Compound; Symmetry; Method; Result; measured
Sc5YZn4; P4/mmm; DFT-r2SCAN; "C11 107 GPa; C12 48.7 GPa; C13 50.5 GPa; C33 105 GPa; C44 59.5 GPa; C66 53.7 GPa"; -
body-centered tetragonal OZn; -; DFT-HSE06; computed smallest direct band-gap energy E_g,dir 2.53 eV; OZn (P63mc): band gap 3.25 eV (direct)